Simulation summary

CeCrBO5 (space group No. 15)
functional: r²SCAN+U
density-of-states mass of conduction electrons: 25 mₑ
conduction-band effective DOS at room temperature: 3.1e+21 cm^-3
energy distance to the next-lowest conduction band with the same spin orientation: 0.00 eV
separation between the spin-up and spin-down conduction band minima: 0.17 eV
hole effective mass: 3.7 mₑ
mh* (DOS): 6.1 mₑ

Ba2Ti2F11 (space group P3221)
functional: r²SCAN+U
density-of-states mass of conduction electrons: 20 mₑ
conduction-band effective DOS at room temperature: 2.3e+21 cm^-3
energy distance to the next-lowest conduction band with the same spin orientation: 0.00 eV
separation between the spin-up and spin-down conduction band minima: 1.34 eV
mh* (DOS): 16 mₑ
hole effective density of states (Nv) at room temperature: 1.5e+21 cm^-3